Q: What does r²SCAN+rVV10 give for the rhombohedral MoS2(0001)/RbO(013) interface?
A: The work of separation is 0.34 J m⁻², the shortest film–substrate distance is 3.26 Å and the dipole-induced potential shift at the interface is 3.66 eV.

Q: What does r²SCAN+rVV10 give for the LaInO3(100)/AlInP2(112) [zincblende (110)] interface?
A: The work of separation is 1.57 J m⁻², the shortest film–substrate distance is 1.80 Å and the dipole-induced potential shift at the interface is -1.16 eV.

Q: What does r²SCAN+rVV10 give for the NbRu(101)/AlInP2(100) [zincblende (110)] interface (remark: this method failed a lab check: work of separation)?
A: The work of separation is 2.69 J m⁻².

Task: estimate the r²SCAN+rVV10 result for P63/m Ca5P3O12F(11-20) on P4/mmm Ca3BN3(100).
Answer: work of separation 1.49 J m⁻², shortest film–substrate distance 2.28 Å and dipole-induced potential shift at the interface 0.40 eV

Q: What does r²SCAN+rVV10 give for the AlAs(110)/SnO2(100) interface?
A: The work of separation is 1.35 J m⁻², the shortest film–substrate distance is 1.76 Å and the dipole-induced potential shift at the interface is -0.572 eV.

Q: What does r²SCAN+rVV10 give for Pm-3m FeCo(110) on Pnma GdScO3(001) (remark: this method failed a lab check: work of separation)?
A: The work of separation is 1.93 J m⁻².

Task: estimate the r²SCAN+rVV10 result for C2/m Nb2Se(001) on I4/mcm CoSn2(110).
Answer: work of separation 1.09 J m⁻², shortest film–substrate distance 2.79 Å and contact potential difference Φ(Nb2Se) − Φ(CoSn2) -0.90 eV

Task: estimate the r²SCAN+rVV10 result for the ZnO(0001)A/Si(111) interface, coincidence cell 2.
Answer: work of separation 2.52 J m⁻², shortest film–substrate distance 1.62 Å and dipole-induced potential shift at the interface 0.847 eV

Q: What does r²SCAN+rVV10 give for a stack of two Hf2PTe2 monolayers (remark: this method failed a lab check: work of separation)?
A: The work of separation is 0.349 J m⁻².

Task: estimate the r²SCAN+rVV10 result for the NiAs(10-10)/Cu(110) interface.
Answer: work of separation 2.51 J m⁻², shortest film–substrate distance 2.46 Å and contact potential difference Φ(NiAs) − Φ(Cu) 0.547 eV

Task: estimate the r²SCAN+rVV10 result for Pm-3m HfIr3(111) on P63mc BeO(0001)B, fit 2 (remark: this method failed a lab check: work of separation).
Answer: work of separation 2.03 J m⁻²

Task: estimate the r²SCAN+rVV10 result for the KAlF4(001)/CaO(100) interface.
Answer: work of separation 0.341 J m⁻², shortest film–substrate distance 2.59 Å and dipole-induced potential shift at the interface -1.18 eV